Simulation summary

- B₄As₃S₄ (space group P-3): G0W0 from r²SCAN (with r²SCAN's spin-orbit coupling added) calculated least direct gap by G0W0 with spin-orbit coupling 2.55 eV, calculated excess of the least direct gap over the band gap by G0W0 with spin-orbit coupling 0.20 eV
- Cs₃AlBi₂ (space group C2/m): G0W0 from r²SCAN (with r²SCAN's spin-orbit coupling added) calculated least direct gap by G0W0 with spin-orbit coupling 1.20 eV, calculated excess of the least direct gap over the band gap by G0W0 with spin-orbit coupling 0.05 eV
- PbHf₃O₈ (space group Immm): G0W0 from r²SCAN (with r²SCAN's spin-orbit coupling added) calculated least direct gap by G0W0 with spin-orbit coupling 3.46 eV, calculated excess of the least direct gap over the band gap by G0W0 with spin-orbit coupling 0.00 eV